Computed values

When BaSrFe2N6 in Fm-3m is calculated with WC (remark: another spin order may be lower), the net moment per formula unit is 6.41 μB.
When Lu2Ir2Al in #71 is calculated with r2SCAN+rVV10, the total spin moment per formula unit is 0.00 μB.
When FeAlF5 in C2/m is calculated with r2SCAN+U, the net moment is 0.00 μB/formula unit.
We ran PBEsol+SOC on Co7Al in Fm-3m and found that its magnetic moment is 10.05 μB per formula unit.
When ScV2O6 in #8 is calculated with DFT-HSE06 (remark: the magnetic order is undecided), the net magnetic moment is 1.00 μB per formula unit.
We ran DFT-r2SCAN on Ga5V4O16(AsO4)·H2O in #1 and found that its total spin moment is 0.00 μB/formula unit.
When CaO3 in Aea2 is calculated with DFT-r2SCAN, the total spin moment per formula unit is 0.00 μB.
We ran r2SCAN+U on Sr2VWO6 in #14 and found that its net magnetic moment is 0.00 μB per formula unit.